{"formula": "tetragonal NbScH4", "sg": "P4/mmm", "xc": "r²SCAN", "Sc-3d N(EF) per eV per Sc atom": 0.45, "Nb-4d N(EF) per eV per Nb atom": 1.13, "H-1s N(EF) per eV per H atom": 0.004}
{"formula": "triclinic NbZrSr2Rb4O7N", "sg": "P1", "xc": "r²SCAN+U ΔSCF, scaled to measurement", "predicted lowest Ce³⁺ 4f → 5d excitation energy [eV]": 2.12}
{"formula": "CaYZn2", "sg": "P4/mmm", "xc": "r²SCAN", "optical dielectric constant (real part, 633 nm)": 0.58, "ε″(633 nm)": 12}
{"formula": "rhombohedral MgSb2Te4", "sg": "R-3m", "case": "temperature: 300, grain: 20", "xc": "Boltzmann equation in PET-MAD, on a structure that the potential relaxed and DFT didn't", "Tr(κL)/3 at 300 K (BTE, ML interatomic potential) [W/m·K]": 1.29, "MLIP-BTE lattice thermal conductivity κL in the best-conducting direction at 300 K [W/m·K]": 1.68, "κL along the lowest-κ direction at 300 K (MLIP, BTE) [W/m·K]": 0.52, "anisotropy factor κ_lat(max)/κ_lat(min) at T = 300 K from the BTE with MLIP force constants": 3.20, "average lattice thermal conductivity without isotope scattering at 300 K from the Boltzmann transport equation with a machine-learned interatomic potential [W/m·K]": 1.30, "average fractional linewidth Γ/ω at T = 300 K from the phonon BTE with an ML potential [%]": 5.18}
{"formula": "WIr3–AlN (000-1) interface", "xc": "r²SCAN", "specific interface energy γi [J m⁻²]": 2.66}
{"formula": "tetragonal AlInAg2Se4", "sg": "I-4", "case": "H at an interstitial site, in the growth regime where the defect forms most readily", "xc": "r²SCAN+rVV10 with HSE06 band edges", "formation energy at the VBM for charge state +1 [eV]": 0.64, "formation energy at the VBM for charge state -1 [eV]": 3.17}
{"formula": "Ba3CeS7", "sg": "Imm2", "xc": "r²SCAN+rVV10", "electron effective mass along the a axis [m0]": 13}
{"formula": "tetragonal CuAuPt4Co2", "sg": "P4mm", "case": "-3% (110) biaxial strain", "xc": "PBEsol+DMFT", "highest long-lived on-site d-electron moment in the paramagnetic (PM) phase [Bohr magnetons]": 1.359, "max. instantaneous d moment [Bohr magnetons]": 1.813, "mass enhancement factor": 2.485}
{"formula": "monoclinic PdH2S4O14", "sg": "P21/c", "xc": "HSE", "calculated min. direct gap [eV]": 4.28}
{"formula": "tetragonal BiBa4Te2", "sg": "I41/amd", "xc": "r²SCAN+rVV10", "mean atomic volume [Å3/atom]": 46}
{"formula": "trigonal Cu2ScP2", "sg": "P-3m1", "xc": "r²SCAN", "optical absorption per unit volume of a small spherical particle in water between 400 and 700 nm [μm²/μm³]": 15, "optical absorption per unit volume of a small spherical particle in water between 700 and 1350 nm [μm²/μm³]": 13}
{"formula": "monoclinic Ag4SrBa3P2As2", "sg": "Cm", "xc": "PET-OMat-S (machine-learned potential)", "formation energy [eV atom⁻¹]": -0.8}